DFT results

When tetragonal Ta3Si2 [P4/mbm] is calculated with r2SCAN+rVV10, the conventional cell volume is 155.2 Å³ and the number of atoms in the cell is 10.
We ran r2SCAN+rVV10 on tetragonal CuPS3 [P4_2/mnm] and found that its unit cell volume (Z = 4) is 407.0 Å³ and its volume per atom is 20.35 Å³.
We ran r²SCAN on CaSn [Cmcm] and found that its unit cell volume is 242.6 Å³ and its number of formula units Z is 4.
When tetragonal Mg2ScCu [I4/mmm] is calculated with HSE06, the unit cell volume is 317.7 Å³ and the number of formula units Z is 4.